r2SCAN+rVV10 with HSE06 band edges predicts that the ErMg(100)/AlInAs<sub>2</sub>(001) [zincblende (100)] contact (remark: this method failed a lab check: a barrier's change between two metals on one substrate; 4f levels left out) has an n-type Schottky barrier of 0.58 eV and a p-type Schottky barrier of 0.82 eV.
HSE06 hybrid DFT predicts that a S substitutional on O (S<sub>O</sub>) in monoclinic DyI<sub>3</sub>O<sub>9</sub> in P2<sub>1</sub>/c, #14 (reduced coordinates (0.37, 0.66, 0.05), position 4e) (remark: 4f levels left out) has a transition level ε(+4/+3) measured from the VBM of 1.46 eV, a transition level ε(+4/+3) measured down from the CBM of 3.45 eV, a transition level ε(+3/+2) measured from the VBM of 1.47 eV, a transition level ε(+3/+2) measured down from the CBM of 3.44 eV, a transition level ε(+2/0) measured from the VBM of 1.63 eV and a transition level ε(+2/0) measured down from the CBM of 3.27 eV.
r2SCAN meta-GGA predicts that Fe3Co3Ga2 in Pmmm has a shear modulus of elasticity of 84 GPa and a Young modulus of 218 GPa.
r2SCAN meta-GGA gives albite (AlNaSi<sub>3</sub>O<sub>8</sub>) (evaluated at temperature T = 300 K) a 90% quantile of the κ<sub>L</sub>-weighted phonon frequency distribution for a 100 nm grain size of 570 cm-1.
HSE06 hybrid DFT predicts that K2OsBr6 in C2/m has a calculated band gap E<sub>g</sub> of 1.25 eV.
MACE-MPA-0 (machine-learned potential) gives tetragonal In<sub>2</sub>PbSe<sub>2</sub>Te<sub>2</sub> in I-4m2, #119 a formation energy from the elements of -0.29 eV atom⁻¹.
HSE06 hybrid DFT gives hexagonal LaHfAu<sub>2</sub>Ga<sub>2</sub> intermetallic in P-6m2, #187 (remark: doubtful: it includes the strain energy of another functional's geometry) a formation energy from the elements of -0.72 eV atom⁻¹.
r2SCAN+U shifted to the HSE06 gap predicts that monoclinic actinium silver cobalt oxide (Ac<sub>3</sub>AgCo<sub>2</sub>O<sub>9</sub>) in Cc, #9 has a calculated blueshift of the absorption onset from the bandgap of 0.09 eV, an absorption threshold for vertical transitions at α = 10 μm⁻¹ of 2.00 eV, an absorption coefficient at 589 nm from direct transitions of 18 per μm and a η<sub>max</sub> of an ideal 0.5 μm thick solar cell (direct transitions only) of 28.0 %.
HSE06 hybrid DFT gives an O substitutional on Se (O<sub>Se</sub>) in orthorhombic Bi<sub>2</sub>Se<sub>3</sub> (4c lattice site at (0.22, 0.25, 0.3) in reduced coordinates) a transition level ε(+2/0) measured from the VBM of 0.61 eV and a transition level ε(+2/0) measured down from the CBM of 0.92 eV.
HSE06 hybrid DFT gives Ba3(AsO4)2 in R-3m a net magnetization of 0.00 μB per atom.
r2SCAN meta-GGA predicts that monoclinic GeSi in C2/m, #12 has a band gap pressure coefficient of 6.1 meV/GPa, a calculated derivative of the band gap with respect to ln V of -0.48 eV, a calculated rate of change of the minimum vertical gap with the natural logarithm of volume of 0.10 eV and a bulk modulus B of 78.8 GPa.
r2SCAN meta-GGA predicts that monoclinic Tm<sub>5</sub>Ir<sub>2</sub> intermetallic in C2/c, #15 has a single-crystal elastic constant C46 of -5.6 GPa.
r2SCAN meta-GGA gives Sc4RhAg in F-43m a bare conduction-electron plasma energy E<sub>p</sub> of 1.13 eV, a position of the lowest plasmon resonance of 11.48 eV, a solar absorptance of an opaque sample of 43 %, a luminous transmittance of a 10 nm thick film of 21 % and an interband ε<sub>2</sub> averaged over 800–2500 nm of 34.
r2SCAN meta-GGA predicts that a vacancy–Sn defect pair (V<sub>Ga</sub>–Sn<sub>Ga</sub>) in hexagonal GaN has a lowest total energy found for defects 4.5 Å apart minus that of the nearest pair in the -2 charge state of 0.43 eV.
DFT (PBEsol) predicts that Hf2Ti3Rh in R-3m has a formation energy from the elements of -0.36 eV atom⁻¹.
r2SCAN meta-GGA predicts that hexagonal scandium niobium gallium carbide (ScNbGaC) in P-6m2, #187 has an electron occupation of the 3d subshell per scandium atom of 1.8, a scandium 3d band centre (filled states only, Fermi level at zero) of -2.07 eV, an electron occupation of the 4d subshell per niobium atom of 4.0, a niobium 4d band centre (filled states only, Fermi level at zero) of -2.74 eV, an electron occupation of the 4s subshell per gallium atom of 1.2 and a gallium 4s band centre (filled states only, Fermi level at zero) of -5.69 eV.
r2SCAN + spin-orbit coupling gives mobile holes (h⁺) in monoclinic Y<sub>3</sub>LiSi<sub>2</sub>O<sub>8</sub>F<sub>2</sub> in C2/c, #15 (remark: The holes are so heavy that they may hop rather than move in bands, which the calculation assumes) a Seebeck coefficient α for a doping density of 1e+18/cm³ at 300 K of 718 uV/K, a Seebeck coefficient α for a doping density of 1e+19/cm³ at 300 K of 520 uV/K and a Seebeck coefficient α for a doping density of 1e+20/cm³ at 300 K of 322 uV/K.
LDA (VWN) predicts that tetragonal ZrTaNb intermetallic in I4mm, #107 (keeping the TiTaNb lattice) has a calculated band gap E<sub>g</sub> of 0.00 eV.
DFT (PBEsol) gives BaSrO4 in C2/m (1 + 1 superlattice) a m<sub>e</sub>* of 0.58 m_0.
r2SCAN meta-GGA gives CePu2PN5 in I4/mcm an average Bader charge of Ce of 1.98 e, an average Bader charge of Pu of 1.95 e, an average Bader charge of P of 3.49 e and an average Bader charge of N of -1.87 e.
r2SCAN meta-GGA predicts that tetragonal Mn<sub>2</sub>Pd<sub>3</sub>Ag intermetallic in P4/mmm, #123 has a largest magnetic moment from the spin density integrated over an atomic sphere of 4.09 Bohr magnetons.
HSE06 hybrid DFT gives monoclinic ZrGeCl<sub>6</sub> in C2/m, #12 a calculated smallest direct band-gap energy E<sub>g</sub>,dir of 3.35 eV and a calculated E<sub>g</sub>^SOC of 3.25 eV.
r2SCAN+SOC gives tetragonal uranium cobalt germanide (UCo<sub>2</sub>Ge<sub>2</sub>) in P4/mmm, #123 (remark: doubtful) a net magnetization of 0.02 μB per atom.
r2SCAN meta-GGA predicts that tetragonal scandium zinc germanide (ScZn<sub>2</sub>Ge) in P4/mmm, #123 has a Zn quadrupolar coupling constant C<sub>Q</sub> (absolute value) of 8.13 MHz, a highest NQR transition frequency for Zn of 2.17 MHz, an EFG V<sub>zz</sub> (Ge) of 14.5 ×10²¹ V/m², an EFG asymmetry parameter η at the Ge site of 0.00, a Ge quadrupolar coupling constant C<sub>Q</sub> (absolute value) of 68.6 MHz and a highest NQR transition frequency for Ge of 11.4 MHz.
r2SCAN+rVV10 with HSE06 band edges gives AlInAs<sub>2</sub>(112) [zincblende (110)] covered by CuInSe<sub>2</sub>(110), fit 2 a hole barrier from CuInSe<sub>2</sub> into AlInAs<sub>2</sub> of -0.0772 eV and an electron barrier from AlInAs<sub>2</sub> into CuInSe<sub>2</sub> of -0.734 eV.
r2SCAN with HSE06 band edges gives a Mg substitutional on Cu (Mg<sub>Cu</sub>) in monoclinic CuYTeS in P2<sub>1</sub>/c, #14 (growth conditions most conducive to defect formation) a formation energy E<sub>f</sub> of the defect with charge +1 for a Fermi level at the top of the valence band of 0.47 eV and a formation energy E<sub>f</sub> of the defect with charge 0 for a Fermi level at the top of the valence band of 1.60 eV.
r2SCAN meta-GGA predicts that SrMg2AuGe in I4mm has a Mg quadrupolar coupling constant C<sub>Q</sub> (absolute value) of 1.11 MHz, a highest NQR transition frequency for Mg of 0.300 MHz, an EFG V<sub>zz</sub> (Ge) of 7.44 ×10²¹ V/m², an EFG asymmetry parameter η at the Ge site of 0.00, a Ge quadrupolar coupling constant C<sub>Q</sub> (absolute value) of 35.2 MHz and a highest NQR transition frequency for Ge of 5.87 MHz.
r2SCAN+rVV10 shifted to the HSE06 gap gives orthorhombic C<sub>5</sub>HF<sub>4</sub>N in Pnma, #62 an absorption threshold for vertical transitions at α = 1 μm⁻¹ of 4.99 eV, a calculated blueshift of the absorption onset from the bandgap of 0.10 eV, an absorption threshold for vertical transitions at α = 10 μm⁻¹ of 5.05 eV, an absorption coefficient at 589 nm from direct transitions of 0.00 per μm and a η<sub>max</sub> of an ideal 0.5 μm thick solar cell (direct transitions only) of 0.0 %.
r2SCAN+rVV10 predicts that Ba2SrBi2 in P-3m1 has a bulk elastic modulus of 27 GPa.
r2SCAN+rVV10 gives the (100) surface of double perovskite LiBa2ReO6 in Fm-3m a depth of the valence band maximum below the vacuum level in semilocal DFT of 4.48 eV and an E<sub>vac</sub> − E<sub>CBM</sub> (semilocal DFT) of 2.19 eV.
r2SCAN meta-GGA predicts that cubic terbium magnesium selenide (Tb<sub>2</sub>MgSe<sub>4</sub>) in Fd-3m, #227 has a r2SCAN Boltzmann-transport lattice thermal conductivity κ<sub>l</sub> along the best-conducting direction at 300 K of 4.72 W/(m K) and a lattice thermal conductivity enhancement on isotopic purification at 300 K (r2SCAN) of 1.19 %.
DFT (PBEsol) predicts that a (11-20)-oriented surface of rhombohedral RuNi<sub>2</sub>Cu<sub>2</sub> intermetallic in R-3m, #166 (film thickness 5.1 Å) has an electronic DOS in a window of about ±0.2 eV centered on the Fermi energy of 1.396 states/eV per atom.